| compound | space group | system | functional | result |
|---|---|---|---|---|
| B2NP | Amm2 | -1.5% uniaxial strain along [100] | PBE+D3(BJ) | longest distance from P to its first shell of neighbours 2.016 Å; mean transverse strain 0.242 % |
| orthorhombic ordered Ta0.5Nb0.5P | Imm2 | - | GGA-PBE | longest distance from P to its first shell of neighbours 2.544 Å |